Q: What does r²SCAN give for NbW (Cmmm)?
A: The EFG Vzz (Nb) is 4.59 ×10²¹ V/m², the η of the EFG at Nb is 0.86, the Nb NQCC (absolute value) is 35.5 MHz, the highest zero-field quadrupole resonance frequency of the Nb nuclei is 5.55 MHz, the EFG Vzz (W) is -9.28 ×10²¹ V/m² and the η of the EFG at W is 0.67.

Task: estimate the r²SCAN result for Pd3Al2 (P63/mmc).
Answer: per-atom electron population of the occupied Pd(4d) states 9.3, DOS-weighted average of E − EF over occupied Pd 4d states -3.54 eV, per-atom electron population of the occupied Al(3p) states 1.8 and DOS-weighted average of E − EF over occupied Al 3p states -3.68 eV